Mg4PdSn (space group C2/c) / DFT-r2SCAN / ρλ along the worst axis: 25.8 ×10⁻¹⁶ Ω m²
PdIrFe2 (space group P4/mmm) / DFT-r2SCAN / ρλ along the worst axis: 20.4 ×10⁻¹⁶ Ω m²
Pd2BaSi (space group P63/mmc) / DFT-r2SCAN / ρλ along the worst axis: 142 ×10⁻¹⁶ Ω m²
MgSn (space group Pmmn) / DFT-r2SCAN / ρλ along the worst axis: 53.9 ×10⁻¹⁶ Ω m²
NiHf4As (space group I422) / DFT-r2SCAN / ρλ along the worst axis: 17.1 ×10⁻¹⁶ Ω m²
Ba2SrBiO6 (space group P21/c) / DFT-r2SCAN / ρλ along the worst axis: 153 ×10⁻¹⁶ Ω m² / transport spin polarization: -100 %
SnRhSc (space group P63/mmc) / DFT-r2SCAN / ρλ along the worst axis: 17.1 ×10⁻¹⁶ Ω m²
Au5Pd6Mg (space group Immm) / DFT-r2SCAN / ρλ along the worst axis: 14.2 ×10⁻¹⁶ Ω m²
CuNi2Sr (space group R3m) / DFT-r2SCAN / ρλ along the worst axis: 33.5 ×10⁻¹⁶ Ω m² / transport spin polarization: 42 %
La4SbAsTe2 (space group P2/m) / r2SCAN+rVV10 / ρλ along the worst axis: 27.4 ×10⁻¹⁶ Ω m²
Y3RhIr2InSn2 (space group Amm2) / DFT-r2SCAN / ρλ along the worst axis: 21.5 ×10⁻¹⁶ Ω m²
ordered Mg1.5Zn3.5Ga (space group R-3m) / DFT-r2SCAN / ρλ along the worst axis: 13.8 ×10⁻¹⁶ Ω m²
Ga2Cu4Ca3 (space group C2/m) / DFT-r2SCAN / ρλ along the worst axis: 25.9 ×10⁻¹⁶ Ω m²
GaZnMg14 (space group Amm2) / DFT-r2SCAN / ρλ along the worst axis: 14.3 ×10⁻¹⁶ Ω m²
Ni4Sc3B4C3 (space group I4/mmm) / DFT-r2SCAN / ρλ along the worst axis: 34.6 ×10⁻¹⁶ Ω m²
V12W3Mo (space group P4/mmm) / DFT-r2SCAN / ρλ along the worst axis: 6.79 ×10⁻¹⁶ Ω m² / transport spin polarization: -2 %
Bi4Pd15Mg (space group P4/mmm) / DFT-r2SCAN / ρλ along the worst axis: 45.6 ×10⁻¹⁶ Ω m²
La6Co2In (space group Immm) / DFT-r2SCAN / ρλ along the worst axis: 35.9 ×10⁻¹⁶ Ω m²
RuNi3Ge2 (space group Pmc21) / DFT-r2SCAN / ρλ along the worst axis: 44.4 ×10⁻¹⁶ Ω m²
Ta3TiMg4N8 (space group R-3m) / DFT-r2SCAN / ρλ along the worst axis: 36.1 ×10⁻¹⁶ Ω m²
Sc6AsP2S3 (space group C2/m) / DFT-r2SCAN / ρλ along the worst axis: 18.9 ×10⁻¹⁶ Ω m²
Mg8RuCu2 (space group Immm) / DFT-r2SCAN / ρλ along the worst axis: 32.6 ×10⁻¹⁶ Ω m²
Zn5Au2Ca (space group Immm) / DFT-r2SCAN / ρλ along the worst axis: 14.8 ×10⁻¹⁶ Ω m²
Bi2Au3Sb2 (space group C2/m) / r2SCAN+rVV10 / ρλ along the worst axis: 23.4 ×10⁻¹⁶ Ω m²